{"formula": "La2CoCuSb4", "sg": "P-4m2, No. 115", "xc": "DFT-LDA", "remark": "another spin order may be lower", "magnetic moment per formula unit [μB]": 0.62}
{"formula": "Cu2FeBr4", "sg": "I-42m, No. 121", "xc": "DFT (PBEsol)", "magnetic moment per formula unit [μB]": 0.00}
{"formula": "LuCo3O6", "sg": "Pnma, No. 62", "xc": "r2SCAN meta-GGA", "magnetic moment per formula unit [μB]": 0.00}
{"formula": "Ba3Mn2RuO9", "sg": "R3m, No. 160", "xc": "r²SCAN+U", "magnetic moment per formula unit [μB]": 0.00}
{"formula": "CdAlBiTe", "sg": "R3m, No. 160", "xc": "B3LYP", "magnetic moment per formula unit [μB]": 0.00}
{"formula": "LiCoAs", "sg": "P4/nmm, No. 129", "xc": "DFT (PBEsol)", "magnetic moment per formula unit [μB]": 0.00}
{"formula": "Heusler MnPd2In", "xc": "DFT-LDA", "magnetic moment per formula unit [μB]": 3.97}
{"formula": "MnTa7Nb8S8", "sg": "P4mm, No. 99", "xc": "r²SCAN+rVV10", "remark": "the magnetic order is undecided", "magnetic moment per formula unit [μB]": 3.22}
{"formula": "W3Mo3C4", "sg": "P-6m2", "xc": "r2SCAN meta-GGA", "magnetic moment per formula unit [μB]": 0.00}
{"formula": "SrNb2O6", "sg": "Pbcn, No. 60", "xc": "HSE06 hybrid DFT", "magnetic moment per formula unit [μB]": 0.00}
{"formula": "FePd15Cu4", "sg": "P4/mmm, No. 123", "xc": "r2SCAN meta-GGA", "magnetic moment per formula unit [μB]": 0.00}
{"formula": "Mg2Mn2SeTe3", "sg": "P-4m2, No. 115", "xc": "r²SCAN+rVV10", "remark": "not the ground state", "magnetic moment per formula unit [μB]": 10.0}
{"formula": "huntite-type HoAl3(BO3)4", "xc": "DFT (PBE)", "remark": "4f moments left out", "magnetic moment per formula unit [μB]": 0.00}
{"formula": "NaBaCa", "sg": "P4/nmm, No. 129", "xc": "r²SCAN+rVV10", "magnetic moment per formula unit [μB]": 0.00}
{"formula": "MgIn10O16", "sg": "R3m, No. 160", "xc": "r2SCAN meta-GGA", "magnetic moment per formula unit [μB]": 0.00}
{"formula": "CdInAlTe4", "sg": "I-4, No. 82", "xc": "r²SCAN+rVV10", "magnetic moment per formula unit [μB]": 0.00}
{"formula": "V2Si2O9", "sg": "P3m1", "xc": "r2SCAN meta-GGA", "magnetic moment per formula unit [μB]": 0.00}
{"formula": "HfTiFe4", "sg": "P-3m1, No. 164", "xc": "SCAN+rVV10", "remark": "doubtful", "magnetic moment per formula unit [μB]": 7.18}
{"formula": "W3O8", "sg": "Cmmm, No. 65", "xc": "r2SCAN meta-GGA", "remark": "the magnetic order is undecided", "magnetic moment per formula unit [μB]": 1.06}
{"formula": "AgAlS2", "sg": "P3m1, No. 156", "xc": "HSEsol", "magnetic moment per formula unit [μB]": 0.00}
{"formula": "K2SrI4", "sg": "I-42d, No. 122", "xc": "r²SCAN+rVV10", "magnetic moment per formula unit [μB]": 0.00}
{"formula": "Zr5MnGe3", "sg": "P-62m", "xc": "r2SCAN meta-GGA", "magnetic moment per formula unit [μB]": 0.00}
{"formula": "Y2NiSb2", "sg": "I-42d", "xc": "r²SCAN+rVV10", "magnetic moment per formula unit [μB]": 0.00}
{"formula": "Sr2NiPd4Sb3", "sg": "P-4m2", "xc": "r2SCAN meta-GGA", "magnetic moment per formula unit [μB]": 0.00}